r2SCAN run on MoRh4Zn3 (P4/mmm) (remark: metallic, and in good metals electrons carry most of the heat) finished: bulk modulus divided by modulus of rigidity = 3.03, longitudinal sound velocity vL = 5.41 km/s, transverse wave speed cT = 2.59 km/s, mean sound velocity vm = 2.91 km/s, θ_Debye = 362 K, κL,min = 1.0 W m⁻¹ K⁻¹
r2SCAN+U run on quadruple perovskite YCu3Fe4O12 (Im-3) finished: bulk modulus divided by modulus of rigidity = 2.07, longitudinal sound velocity vL = 7.75 km/s, transverse wave speed cT = 4.20 km/s, mean sound velocity vm = 4.69 km/s, θ_Debye = 648 K, κL,min = 1.9 W m⁻¹ K⁻¹
r2SCAN+U+rVV10 run on TiBr2 (P-3m1) finished: bulk modulus divided by modulus of rigidity = 1.82, longitudinal sound velocity vL = 2.87 km/s, transverse wave speed cT = 1.62 km/s, mean sound velocity vm = 1.80 km/s, θ_Debye = 178 K, κL,min = 0.38 W m⁻¹ K⁻¹
r2SCAN run on Ca2Rh3IrSi4 (P-4m2) (remark: metallic, and in good metals electrons carry most of the heat) finished: bulk modulus divided by modulus of rigidity = 3.01, longitudinal sound velocity vL = 5.52 km/s, transverse wave speed cT = 2.65 km/s, mean sound velocity vm = 2.98 km/s, θ_Debye = 347 K, κL,min = 0.92 W m⁻¹ K⁻¹
r2SCAN run on MgH2Se2O8 (P2_1/c) finished: bulk modulus divided by modulus of rigidity = 1.49, longitudinal sound velocity vL = 4.46 km/s, transverse wave speed cT = 2.66 km/s, mean sound velocity vm = 2.94 km/s, θ_Debye = 379 K, κL,min = 1.0 W m⁻¹ K⁻¹
r2SCAN run on Ta4NbMn5 (P4/mmm) (remark: metallic, and in good metals electrons carry most of the heat) finished: bulk modulus divided by modulus of rigidity = 2.00, longitudinal sound velocity vL = 5.69 km/s, transverse wave speed cT = 3.12 km/s, mean sound velocity vm = 3.48 km/s, θ_Debye = 428 K, κL,min = 1.1 W m⁻¹ K⁻¹
r2SCAN run on MgO (Fm-3m) finished: bulk modulus divided by modulus of rigidity = 1.24, longitudinal sound velocity vL = 9.82 km/s, transverse wave speed cT = 6.13 km/s, mean sound velocity vm = 6.75 km/s, θ_Debye = 956 K, κL,min = 2.8 W m⁻¹ K⁻¹ [expt.: longitudinal speed of sound 9.7 km/s (periclase, 298 K, VRH aggregate from single-crystal moduli), transverse speed of sound 6.039 km/s (rock salt, 293 K, Hill average of single-crystal constants, resonance), Debye temperature 950 K (calorimetric, from low-temperature heat capacity)]
r2SCAN run on NbW2Mo (Immm) (remark: metallic, and in good metals electrons carry most of the heat) finished: bulk modulus divided by modulus of rigidity = 2.22, longitudinal sound velocity vL = 5.53 km/s, transverse wave speed cT = 2.94 km/s, mean sound velocity vm = 3.28 km/s, θ_Debye = 385 K, κL,min = 0.99 W m⁻¹ K⁻¹